Calculated properties

With r2SCAN meta-GGA, we obtain for SrMg<sub>16</sub>Al<sub>12</sub> in I-43m a volume per atom of 20.2 Å^3/atom.
With DFT (PBEsol), we obtain for InGaTe<sub>2</sub> in P4/mmm a volume per atom of 27.0 Å^3/atom.